Computed values

We ran r²SCAN+U on CaVF6 (P-1, triclinic) and found that its heat capacity at constant volume (50 K) is 40.0 J/(mol K), its heat capacity at constant volume (100 K) is 85.6 J/(mol K), its heat capacity at constant volume (200 K) is 140.8 J/(mol K), its heat capacity at constant volume (298 K) is 165.6 J/(mol K), its heat capacity at constant volume (600 K) is 189.6 J/(mol K) and its heat capacity at constant volume (1000 K) is 196.0 J/(mol K). We ran r²SCAN+rVV10 on CsGd2Ag3Te5 (Cmcm, orthorhombic) and found that its heat capacity at constant volume (50 K) is 164 J/(mol K), its heat capacity at constant volume (100 K) is 235 J/(mol K), its heat capacity at constant volume (200 K) is 264 J/(mol K), its heat capacity at constant volume (298 K) is 270 J/(mol K), its heat capacity at constant volume (600 K) is 273 J/(mol K) and its heat capacity at constant volume (1000 K) is 274 J/(mol K). We ran r²SCAN+rVV10 on Sr4SbAsO (I4mm, tetragonal) and found that its heat capacity at constant volume (50 K) is 74.9 J/(mol K), its heat capacity at constant volume (100 K) is 126.0 J/(mol K), its heat capacity at constant volume (200 K) is 156.8 J/(mol K), its heat capacity at constant volume (298 K) is 165.9 J/(mol K), its heat capacity at constant volume (600 K) is 172.2 J/(mol K) and its heat capacity at constant volume (1000 K) is 173.6 J/(mol K). We ran r²SCAN+rVV10 on CuCr2Te4 (Fd-3m) and found that its heat capacity at constant volume (50 K) is 63.0 J/(mol K), its heat capacity at constant volume (100 K) is 121.8 J/(mol K), its heat capacity at constant volume (200 K) is 157.5 J/(mol K), its heat capacity at constant volume (298 K) is 166.6 J/(mol K), its heat capacity at constant volume (600 K) is 172.2 J/(mol K) and its heat capacity at constant volume (1000 K) is 173.6 J/(mol K). We ran r2SCAN on BaSF (C2/m, monoclinic) and found that its heat capacity at constant volume (50 K) is 22.8 J/(mol K), its heat capacity at constant volume (100 K) is 47.1 J/(mol K), its heat capacity at constant volume (200 K) is 64.5 J/(mol K), its heat capacity at constant volume (298 K) is 69.6 J/(mol K), its heat capacity at constant volume (600 K) is 73.5 J/(mol K) and its heat capacity at constant volume (1000 K) is 74.4 J/(mol K). When pentlandite-type Co8RhS8 is calculated with r2SCAN, the heat capacity at constant volume (50 K) is 42 J/(mol K), the heat capacity at constant volume (100 K) is 151 J/(mol K), the heat capacity at constant volume (200 K) is 301 J/(mol K), the heat capacity at constant volume (298 K) is 359 J/(mol K), the heat capacity at constant volume (600 K) is 406 J/(mol K) and the heat capacity at constant volume (1000 K) is 418 J/(mol K). We ran r²SCAN+rVV10 on alpha-lithium ditellurite (Li2Te2O5) and found that its heat capacity at constant volume (50 K) is 31.5 J/(mol K), its heat capacity at constant volume (100 K) is 72.9 J/(mol K), its heat capacity at constant volume (200 K) is 136.8 J/(mol K), its heat capacity at constant volume (298 K) is 171.9 J/(mol K), its heat capacity at constant volume (600 K) is 207.9 J/(mol K) and its heat capacity at constant volume (1000 K) is 217.8 J/(mol K). We ran r2SCAN on CaAgSb (Pnma, orthorhombic) and found that its heat capacity at constant volume (50 K) is 35.7 J/(mol K), its heat capacity at constant volume (100 K) is 59.1 J/(mol K), its heat capacity at constant volume (200 K) is 70.2 J/(mol K), its heat capacity at constant volume (298 K) is 72.6 J/(mol K), its heat capacity at constant volume (600 K) is 74.4 J/(mol K) and its heat capacity at constant volume (1000 K) is 74.7 J/(mol K).